First-principles data

crystal; symmetry; system; functional; remark; result
ordered Sn0.625Ge0.125Si0.25; I-4; -; DFT (r2SCAN); -; volume per atom 29.5 Å^3/atom
Zr3Zn; Pmma; -; DFT (r2SCAN); -; "4d orbital population per Zr atom (occupied states) 3.3; occupied Zr 4d band centre relative to EF -1.39 eV; 3d orbital population per Zn atom (occupied states) 9.9; occupied Zn 3d band centre relative to EF -7.09 eV"
Cu2HgSiTeS3; Cm; -; DFT (r2SCAN); -; "frequency of the most intense IR-active phonon 463 cm^-1; integrated intensity of the strongest infrared absorption band 793 km/mol; total IR intensity 2480 km/mol; wavenumber of the highest-lying longitudinal polar phonon 497 cm^-1"
P-4m2 AlGaAs2(100) [zincblende (110)] on F-43m CdS(110); -; -; r2SCAN+rVV10 with HSE06 band edges; not checked against measurements; "valence band offset (film relative to the substrate) 1.25 eV; conduction band offset (film relative to the substrate) 0.89 eV"
ScTi36Si17N18; P-6m2; -; DFT (r2SCAN); -; formation energy per atom -1.30 eV/atom
skutterudite IrP3; Im-3; O on P's site; DD-RSH-CAM; -; "transition level ε(0/-) measured from the VBM 0.00 eV; transition level ε(0/-) measured down from the CBM 0.51 eV"
MgB; R-3m; (0001) surface; DFT (r2SCAN); -; work function 4.23 eV
SrCaAg; I4mm; -; DFT (r2SCAN); -; "4d orbital population per Ag atom (occupied states) 9.9; occupied Ag 4d band centre relative to EF -4.94 eV"
Sr2MgAu2; Immm; -; DFT (r2SCAN); -; "Sr-site Vzz -1.32 ×10²¹ V/m²; ηQ(Sr) 0.35; magnitude of CQ(Sr) 9.72 MHz; highest nuclear quadrupole resonance frequency of strontium 1.60 MHz; Mg-site Vzz 1.87 ×10²¹ V/m²; ηQ(Mg) 0.21"
Ga3AlPAs3; Pmm2; under biaxial strain of +0.5% in the (001) plane; SevenNet-0 (machine-learned potential); -; volume per atom 23.0 Å^3/atom
BaMg2(PO4)2; P-3; -; DFT (r2SCAN); -; elastic constant C15 -3.6 GPa
Ga3B3NAs5; P2; neutral As vacancy (site 1 of 3), 24-atom simulation cell; hybrid DFT (HSE06); -; calculated energy gap between occupied and unoccupied states 0.000 eV